[HSE06] AgAuCl4 in No. 15: optical dielectric constant = 4.06, index of refraction = 2.01, birefringence = 0.303, normal-incidence reflectance below the band gap = 0.113, α_e = 17.3 Å³ per formula unit
[r²SCAN+rVV10 with HSE06 band edges] Ba3ThSe5S2 in No. 44, barium monovacancy, 2a site at x = 0, y = 0, z = 0, growth conditions giving the lowest defect formation energy: defect formation energy at the valence band maximum (q = -2) = 3.42 eV
[r²SCAN+rVV10] V3SCl7 in No. 156: magnetic moment per atom = 0.00 μ_B/atom
[r²SCAN] Ga2Al2GeO8 in C2/m, at 600 K: cutoff frequency for 50% of the phonon heat transport = 92 cm⁻¹, cutoff frequency for 90% of the phonon heat transport = 299 cm⁻¹
[r²SCAN] K3CrMn2P3 in No. 67: formation energy = -0.61 eV per atom
[r²SCAN+rVV10] Rb4AgAuBi2 in No. 12: nearest-neighbour bond length d(Au–Bi) = 2.75 Å, nearest-neighbour bond length d(Ag–Bi) = 2.76 Å, nearest-neighbour bond length d(Rb–Au) = 3.71 Å
[r²SCAN] RbSO2F in No. 11 (remark: without LO-TO splitting): maximum zone-center phonon frequency (no LO-TO splitting) = 1186 cm⁻¹
[r²SCAN] Li2O2 in No. 189: 1D u_rms(Li) at 0 K = 0.082 Å, 1D u_rms(O) at 0 K = 0.060 Å
[PBEsol] Nb2AlC MAX phase in P63/mmc, Sn substituting for Al, 5.56% Sn: mean density of states in a window of roughly ±0.4 eV centred on E_F = 0.360 states/eV per atom
[r²SCAN] Pd2MnIn in Fm-3m, In and Mn on each other's sites, charge: 0: E_f (close antisite pair) = 0.40 eV
[r²SCAN] LuZnAsO (0 0 1) in No. 129: valence band maximum below the vacuum level = 4.37 eV
[r²SCAN] Sc2TlP in No. 166: nearest-neighbour bond length d(Sc–P) = 2.58 Å, nearest-neighbour bond length d(Sc–Tl) = 3.12 Å